DFT-r2SCAN run on TiTa5 in C2/m, No. 12 finished: lowest optical phonon frequency at Γ (imaginary shown as negative) = 76.14 1/cm
OFR2 run on TaTe4 in C2/c, No. 15, Lu(Ta) defect, 1 in 6 finished: calculated HOMO-LUMO gap = 0.000 eV
DFT-HSE06 run on CuFeS2 in P-4m2, No. 115 finished: calculated bandgap energy = 1.49 eV [experimental value: CuFeS2 (chalcopyrite, I-42d): band gap = 0.53 eV]
r2SCAN+rVV10 shifted to the HSE06 gap run on ZrTe5 in Cm finished: n (E ∥ a, λ = 589 nm) = 3.94, index of refraction along b at a wavelength of 589 nm = 3.83, refractive index n for 589 nm light polarised normal to (001) = 3.81
r2SCAN+rVV10 run on I4/mmm TiH2(101) on Pnma Ba3GeO(010) (remark: this method failed a lab check: work of separation) finished: work of separation per unit area = 0.85 J/m²
r2SCAN+rVV10 run on film of Ti(10-10) on BeO(11-20) finished: minimum atom–atom distance between film and substrate = 2.06 angstrom, interface dipole Δ = 0.663 eV
r2SCAN+rVV10 run on BaPb2MnSe4 in Cmcm, No. 63 finished: E_hull = 49 meV atom⁻¹, energy of cohesion = 3.97 eV per atom, theoretical density = 6.52 g/cm³, formation energy with SOC = -1.075 eV per atom
DFT-r2SCAN run on TiV3C in Pnma, No. 62 finished: electric field gradient (EFG) V_zz at titanium nuclei = 1.26 ×10²¹ V/m², electric field gradient asymmetry η at the titanium nucleus = 0.37, size of the Ti NMR quadrupolar coupling C_Q = 7.52 MHz, highest zero-field quadrupole resonance frequency of the Ti nuclei = 1.59 MHz, electric field gradient (EFG) V_zz at carbon nuclei = 0.44 ×10²¹ V/m², electric field gradient asymmetry η at the carbon nucleus = 0.22
DFT-r2SCAN run on PtAu2Sn2Sb2 in C2/m, No. 12 finished: average Bader volume per Pt atom = 22.5 Å^3, average Bader volume per Au atom = 24.1 Å^3, average Bader volume per Sn atom = 21.4 Å^3, average Bader volume per Sb atom = 24.9 Å^3
DFT-r2SCAN run on MgAu5Ge in P4/mmm, No. 123 finished: mean Bader effective charge Q_B of Mg = 1.66 e, mean Bader effective charge Q_B of Au = -0.45 e, mean Bader effective charge Q_B of Ge = 0.57 e
r2SCAN+U run on Ag2NiPdF6 in P-1, No. 2 finished: Curie–Weiss temperature = 8.4 K
DFT-r2SCAN run on BiPt3O6 in Cmmm, No. 65 finished: bulk elastic modulus = 207 GPa